DFT results

crystal	symmetry	case	measured	theory	result
GePt$_{3}$Y	P4mm, #99	-	-	r²SCAN	density 13.21 g/cm³; states at Fermi level 0.39 per eV per atom
CaF$_{6}$Si	R$\bar{3}$, #148	-	CaF6Si (phase not stated): density 2.662 g/cm³ (290.7 K)	PBE0	computed least direct gap 10.51 eV; density 2.50 g/cm³; energy above competing phases -68 meV/atom
Rb2TeO3	C2/m	-	-	HSE06	computed least direct gap 4.97 eV; computed band gap with spin-orbit coupling 4.83 eV; density 3.98 g/cm³; energy above competing phases 10 meV/atom
spinel CdGa$_{2}$O$_{4}$	Fd$\bar{3}$m, #227	-	density 6.62 g/cm³ (spinel, X-ray density)	r²SCAN	density 6.57 g/cm³; energy above competing phases -12 meV/atom; cohesive energy 4.45 eV/atom
NaS$_{4}$ScZn$_{2}$	P$\bar{3}$m1, #164	temperature: 300	-	Boltzmann equation in r²SCAN	mean lattice thermal conductivity at 300 K by the Boltzmann equation in r2SCAN 5.61 W/(m K)
MgN$_{4}$Nb$_{2}$	Pm, #6	-	-	r²SCAN	density 5.19 g/cm³; energy above competing phases 120 meV/atom; cohesive energy 5.85 eV/atom
Ge$_{2}$HfO$_{6}$	P$\bar{3}$1m, #162	-	-	r²SCAN+rVV10	energy of formation -2.5 eV per atom
K4SeS2	R-3m	-	-	evGW0 from r²SCAN	least direct gap by evGW0 3.82 eV
BRh$_{3}$Th	Pm$\bar{3}$m, #221	-	-	r²SCAN	density 11.92 g/cm³; energy above competing phases -30 meV/atom; cohesive energy 6.62 eV/atom; states at Fermi level 0.08 per eV per atom
KLiTe	P6$_{3}$/mmc, #194	-	-	r²SCAN+rVV10	density 3.15 g/cm³; energy above competing phases 42 meV/atom; cohesive energy 2.90 eV/atom
white tin (Sn)	-	at 3 GPa	-	PBEsol	density of states within about 0.2 eV of the Fermi level 0.443 states/eV per atom; mean Fermi velocity 13.30 10⁵ m/s
AsCdK	P4/nmm, #129	-	-	r²SCAN	net moment 0.0 μB per atom